Calculated properties

Task: estimate the HSE06+BSE result for Mg2HgCdTe4 (space group No. 156).
Answer: median of the optical transition energies 3.904 eV

Task: estimate the LDA result for Sn3PbO8 (space group Pm) (-2% biaxial strain in the (001) plane).
Answer: median of the optical transition energies 6.596 eV

Task: estimate the PBEsol result for RhAsS (space group Pmn21) (on the lattice of CoAsS).
Answer: median of the optical transition energies 3.642 eV

Q: What does r²SCAN+D3(BJ) give for BiSeI (space group No. 11)?
A: The median of the optical transition energies is 3.913 eV.

Task: estimate the MS0 result for MgInF5 (space group No. 71).
Answer: median of the optical transition energies 13.47 eV

Task: estimate the LC-ωPBE result for Mg8N4HF3 (space group No. 166).
Answer: median of the optical transition energies 14.81 eV

Q: What does TM give for FrKGaAgCl6 (space group F-43m)?
A: The median of the optical transition energies is 8.471 eV.

Q: What does MS2 give for pyrite-type PtO2 (remark: doubtful: so small a gap may close between the k-points)?
A: The median of the optical transition energies is 3.611 eV.

Task: estimate the Hartree-Fock result for CuGa4AlTe8 (space group No. 111) (+3% uniaxial strain along [001], other dimensions held).
Answer: median of the optical transition energies 10.39 eV

Q: What does r²SCAN0 give for SiH4 (space group C2/c) (at 4 GPa) (remark: doubtful: the result may owe much to the strain of another method's geometry)?
A: The median of the optical transition energies is 10.75 eV.

Task: estimate the rev-vdW-DF2 result for skippenite (Bi2Se2Te) (space group R-3m) (+2.4% uniaxial strain along [0001]).
Answer: median of the optical transition energies 2.039 eV, strain energy 1.495 meV per atom and tension-positive uniaxial stress 0.639 GPa

Task: estimate the GW (G0W0@r²SCAN) result for BeTe (space group No. 136).
Answer: median of the optical transition energies 6.369 eV

Task: estimate the r2SCAN result for CaSiF6 (space group No. 148) (+2% uniaxial strain along [0001]) (remark: doubtful: it relaxed to a cell whose proportions differ from the given one's by over 8%).
Answer: median of the optical transition energies 18.30 eV, strain energy 0.826 meV per atom and tension-positive uniaxial stress 0.870 GPa

Task: estimate the PBEsol result for Al2SbP (space group No. 122) (at 1 GPa).
Answer: median of the optical transition energies 3.934 eV

Q: What does HSE06+BSE give for Xe (space group No. 229)?
A: The median of the optical transition energies is 8.283 eV.

Q: What does TASK give for MgGeP2 (space group No. 43)?
A: The median of the optical transition energies is 5.519 eV.